Within rev-vdW-DF2, AuTi$_{3}$ [No. 139] is found to have a unit cell volume (Z = 2) of 132.3 Å³.